Calculations on Heusler FeCo$_2$Ge (Fm$\bar{3}$m) with GGA-PBE yield a magnetic moment of 5.57 μB per formula unit.
With r²SCAN, we obtain for Cs2CuPdCl5 (P4/mmm) a net magnetic moment of 0.00 μB/formula unit.
Calculations on Ca$_2$Pd$_2$Ge (Fdd2) with r²SCAN yield a net moment of 0.00 μB/formula unit.
Calculations on GdFeSc$_{30}$Te$_{16}$S$_{32}$ (Pmm2) with r2SCAN+rVV10 (remark: the magnetic order is undecided) yield a net moment of 12.0 μB/formula unit.
With r²SCAN, we obtain for NaMgPO4·H2O (Pmn21) a magnetic moment per formula unit of 0.00 μB.
With r²SCAN, we obtain for BaRh2SbAs (I4mm) a net magnetic moment of 0.00 μB/formula unit.
Calculations on Gd$_2$CuO$_4$ (I4/mmm) with GGA-PBEsol (remark: in its own antiferromagnetic order) yield a magnetic moment of 0.00 μB/formula unit.
With r2SCAN+rVV10, we obtain for W$_3$O$_6$(P$_2$O$_7$) (Amm2) a net moment of 0.00 μB/formula unit.
With r2SCAN+rVV10, we obtain for Cs$_8$TeS (Fm$\bar{3}$m) a total magnetic moment per formula unit of 0.00 μB.
Calculations on MgTaCoRu (F$\bar{4}$3m) with r²SCAN yield a magnetic moment per formula unit of 0.00 μB.
Calculations on Tl$_3$BSe$_3$ (P6$_3$/m) with HSE yield a M$_{tot}$ of 0.00 μB per formula unit.
With HSE06+D3, we obtain for LiCaAs (Pnma) a M$_{tot}$ per f.u. of 0.00 Bohr magnetons.